1. cubic lanthanum(III) oxide [Ia-3, cubic], La 3d core level, reference: fcc lanthanum, in space group 225: r2SCAN initial-state shift -3.92 eV